Ga<sub>2</sub>InB<sub>2</sub>P<sub>5</sub> (R3m, #160) was studied in BEEF-vdW, where its unit-cell volume (hexagonal axes, 30 atoms) equals 545.6 Å³.
Within rev-vdW-DF2, NiGa2S4 (C2/m) is found to have a unit-cell volume of 272.2 Å³ and a number of atoms in the cell of 14.
La<sub>5</sub>Pt intermetallic (Cm, #8) was studied in DFT (r2SCAN), where its volume of the conventional unit cell equals 421.3 Å³, its number of formula units Z equals 2 and its volume per atom equals 35.11 Å³.
Au2AgSn (R3m) was studied in BEEF-vdW, where its conventional cell volume (hexagonal axes, 12 atoms) equals 275.5 Å³.
Within DFT (PBEsol), B1 lithium chloride is found to have a cell volume V of 129.6 Å³, a number of atoms in the cell of 8 and a volume per atom of 16.20 Å³.
TaCr2C2As (P63/mmc) was studied in DFT (r2SCAN), where its unit cell volume equals 140.2 Å³ and its number of atoms in the cell equals 12.
Within DFT (r2SCAN), the silver chromium nickel sulfide AgCr<sub>4</sub>NiS<sub>8</sub> (F-43m, #216) (remark: doubtful) is found to have a cell volume V of 996.4 Å³ and a number of atoms in the cell of 56.
Within DFT (PBE), W<sub>4</sub>Al intermetallic (I4/m, #87) is found to have a unit cell volume (Z = 2) of 158.9 Å³ and a volume per atom of 15.89 Å³.